formula  space group  method  volume of the unit cell [Å³]  number of atoms in the cell
ordered FeGa₄Al₀.₅In₀.₅  I4/m  vdW-DF2  472.8  24